First-principles data

According to r²SCAN, Nb6MoSn in Pm-3 has a volume of the conventional unit cell of 144.9 Å³, a number of atoms in the cell of 8 and a volume per atom of 18.11 Å³. According to PET-OMat-S (machine-learned potential), trigonal SnPb5Te6 in #162 has a volume of the conventional unit cell of 427.6 Å³ and a number of atoms in the cell of 12. At the HSE06 level, orthorhombic Sc6Li2CdGa3 in #71 shows a volume of the conventional unit cell of 469.7 Å³ and a number of atoms in the cell of 24. At the EAM (force field) level, NiCu2Al3 in P-3m1 shows a volume of the conventional unit cell (6 atoms) of 82.71 Å³. According to PET-OMat-S (machine-learned potential), rhombohedral Sc4Y3N7 in #160 has a volume of the conventional unit cell (hexagonal axes) of 541.0 Å³ and a number of atoms in the cell of 42. According to HSE06+D3(BJ), AgSbAsF12 in P1 has a volume of the conventional unit cell (Z = 1) of 213.3 Å³ and a volume per atom of 14.22 Å³. According to r²SCAN, tetragonal WCrO6 in #129 has a volume of the conventional unit cell (Z = 2) of 224.3 Å³ and a volume per atom of 14.02 Å³. At the r²SCAN level, Ir3Ga in P4/mmm shows a volume of the conventional unit cell of 56.59 Å³ and a number of formula units Z of 1. At the PBE level, rhombohedral PbHgSe2 in #166 shows a volume of the conventional unit cell (hexagonal axes) of 325.3 Å³ and a number of atoms in the cell of 12. According to HSE06, TaMo3 in Fm-3m has a volume of the conventional unit cell of 255.1 Å³ and a number of formula units Z of 4. At the r²SCAN level, rhombohedral HgIn4As4Se in #160 shows a volume of the conventional unit cell (hexagonal axes, 30 atoms) of 862.4 Å³ and a volume per atom of 28.75 Å³. According to r²SCAN, monoclinic Ni26IrPt4AuGe30BSb in #6 has a volume of the conventional unit cell of 890.9 Å³ and a number of formula units Z of 1. At the LDA level, tetragonal Ta4AlPb in #97 shows a volume of the conventional unit cell (12 atoms) of 215.8 Å³. At the r2SCAN+rVV10 level, tetragonal NaBa2CuO4 in #139 shows a volume of the conventional unit cell (Z = 2) of 252.3 Å³. At the r2SCAN+D3 level, monoclinic KBaB5O9 in #14 shows a volume of the conventional unit cell of 781.4 Å³ and a number of atoms in the cell of 64. According to r²SCAN, orthorhombic TbTi4N6 in #63 has a volume of the conventional unit cell of 463.3 Å³, a number of atoms in the cell of 44 and a volume per atom of 10.53 Å³.